Calculated properties

DFT (PBEsol) run on BN [P6₃/mmc, #194], NiAs-type input structure (remark: doubtful: it includes the strain energy of another functional's geometry) finished: E − EWZ = 1688 meV per atom
PET-OMAD-S (machine-learned potential) run on BeO [F4̄3m, #216] finished: E − EWZ = 7.39 meV per atom